DFT results

compound & symmetry & method & RMS Fermi velocity v$_F$,rms [10⁵ m/s] & plasma frequency ω$_p$ along a [eV] & plasma frequency for light polarized along b [eV] & c-axis plasma frequency [eV] \\
\hline
Al$_3$Ti & I4/mmm & r2SCAN & 4.74 & 3.77 & 3.77 & 2.26 \\
Sn$_3$RhNb$_{12}$ & Pmmm & r2SCAN & 2.04 & 2.34 & 2.39 & 1.87 \\